1. C₁₆H₁₂CuN₈ in C2/c, #15: r2SCAN+rVV10 unit cell volume 1597 Å³, number of atoms in the cell 148
2. V2Zn5In in C222: HSE12s unit cell volume 267.1 Å³, number of formula units Z 2
3. SrBi₄Cu₃O₁₂ in Im3̄, #204: r2SCAN meta-GGA unit cell volume (Z = 2) 534.8 Å³, volume per atom 13.37 Å³
4. Cs₂MgI₄ in I4/mmm, #139: r2SCAN+rVV10 unit cell volume 629.9 Å³, number of atoms in the cell 14
5. KMgSb in P4/nmm: r2SCAN+rVV10 unit cell volume 188.3 Å³, number of atoms in the cell 6
6. beta-plumbic oxide: DFT (PBEsol) unit cell volume (Z = 2) 85.16 Å³, volume per atom 14.19 Å³
7. ZrPt₂Zn in Fm3̄m, #225: SOGGA unit cell volume 257.5 Å³, number of atoms in the cell 16
8. CaCoNi₂Ga₄ in R3̄m, #166: r2SCAN meta-GGA unit cell volume (hexagonal axes) 374.9 Å³, number of atoms in the cell 24
9. rock-salt strontium monoxide: DFT-LDA unit cell volume 130.0 Å³, number of atoms in the cell 8
10. CsAu (caesium auride) in Fm3̄m, #225: r2SCAN meta-GGA unit cell volume 384.3 Å³, number of formula units Z 4
11. BaZnBiH in P3m1, #156: HSE06 hybrid DFT unit cell volume (4 atoms) 99.02 Å³, volume per atom 24.75 Å³
12. NiAg₂Mn₂O₆ in R3̄, #148: r2SCAN meta-GGA (remark: not the ground state) unit cell volume (hexagonal axes) 375.6 Å³, number of atoms in the cell 33
13. MnFeCo₂ in Cmm2, #35: PET-OMat-S (machine-learned potential) unit cell volume (16 atoms) 180.7 Å³, volume per atom 11.29 Å³
14. PtCu in Pmmn, #59: r2SCAN meta-GGA unit cell volume (Z = 2) 55.16 Å³
15. NbSeF₂ in P4/mmm, #123: r2SCAN+rVV10 unit cell volume (4 atoms) 82.44 Å³, volume per atom 20.61 Å³
16. Pt3Sn in Pmmn: MACE-MPA-0 (machine-learned potential) unit cell volume 134.6 Å³, number of atoms in the cell 8, volume per atom 16.83 Å³
17. Ti₃Pt₅ in Ibam, #72: r2SCAN meta-GGA unit cell volume (32 atoms) 492.2 Å³
18. La₂Co₃RhPt₆ in C2/m, #12: DFT (PBEsol) (remark: not the ground state) unit cell volume (24 atoms) 405.9 Å³
19. Ir₂WO₆ in P2/c, #13: B3LYP unit cell volume (Z = 4) 403.6 Å³
20. Ag₂CuSiTe₄ in I4̄2m, #121: r2SCAN meta-GGA unit cell volume (16 atoms) 458.7 Å³
21. WRu₂In in P4/mmm, #123: WC unit cell volume (4 atoms) 63.04 Å³
22. ZnTe in F-43m: r2SCAN meta-GGA unit cell volume 228.5 Å³, number of formula units Z 4
23. AgFeSe₂ in Pc, #7: r2SCAN+rVV10 unit cell volume 185.9 Å³, number of formula units Z 2
24. GaAlN₂ in Pmn2₁, #31: PET-OMAD-S (machine-learned potential) unit cell volume 87.39 Å³, number of formula units Z 2